Task: estimate the DFT-r2SCAN result for Ti2Co (Cmcm).
Answer: average Co spin magnetic moment within the atomic sphere 1.34 μ_B